First-principles data

r²SCAN+rVV10 run on PbO2 (Pnma) finished: compression modulus = 52 GPa [experimental value: bulk modulus 225 GPa (PbCl2 type)]
DFT-PBEsol run on tetragonal TaVSe8 (P422) (remark: doubtful: it includes the strain energy of another functional's geometry) finished: formation energy = -0.48 eV atom⁻¹